crystal; functional; work of adhesion to Al(001) by r2SCAN [J/m²]
double perovskite Sr2YSbO6; r2SCAN meta-GGA; 1.49